{"compound": "BiUSe₄", "space_group": "C2/m, no. 12", "method": "r2SCAN+rVV10", "formation energy [eV per atom]": -0.9}
{"compound": "CsNaTe", "space_group": "P4/nmm, no. 129", "system": "free carriers (electrons)", "method": "r2SCAN + SOC", "Seebeck coefficient at 900 K (doping 1e+18 per cm³) [μV/K]": -513, "Seebeck coefficient at 900 K (doping 1e+19 per cm³) [μV/K]": -321, "Seebeck coefficient at 900 K (doping 1e+20 per cm³) [μV/K]": -169}
{"compound": "Li₃Mg₂NpO₆", "space_group": "C2/m, no. 12", "method": "DFT-r2SCAN", "formation energy [eV per atom]": -2.7}
{"compound": "MgCdZn₂Se₄", "space_group": "I4̄2m, no. 121", "system": "at 300 kelvin", "method": "r2SCAN+rVV10", "lattice thermal conductivity within one 100 nm grain (a) [W/(m K)]": 3.7, "lattice thermal conductivity within one 100 nm grain (b) [W/(m K)]": 3.7, "lattice thermal conductivity within one 100 nm grain (c) [W/(m K)]": 3.0}
{"compound": "YAgS₂", "space_group": "P4̄2₁m, no. 113", "method": "r2SCAN+rVV10", "mean electron effective mass [electron masses]": 0.49}
{"compound": "Sr3Sc2O5S", "space_group": "P4/mmm", "system": "+0.75% biaxial strain in the (001) plane", "method": "DFT-r2SCAN", "energy relative to the unstrained cell [meV/atom]": 1.360, "mean in-plane stress, positive in tension [GPa]": 1.772}
{"compound": "ZnBe₃Se₄", "space_group": "P4̄3m, no. 215", "method": "Boltzmann equation in r2SCAN", "share of the lattice thermal conductivity that is tunnelling between modes at 300 K by the Boltzmann equation in r2SCAN [%]": 0.64, "ratio of the best direction's lattice thermal conductivity to the worst's at 300 K by the Boltzmann equation in r2SCAN": 1.00, "lattice thermal conductivity in its worst direction at 300 K by the Boltzmann equation in r2SCAN [W/(m K)]": 28.81, "mean width of the phonons, as a share of their frequency, at 300 K by the Boltzmann equation in r2SCAN [%]": 0.50, "mean lattice thermal conductivity in r2SCAN at 300 K [W/(m K)]": 28.81}
{"compound": "CoIn₂Ni₉", "space_group": "P4/mmm, no. 123", "method": "DFT-r2SCAN", "net magnetic moment [μB per atom]": 0.5}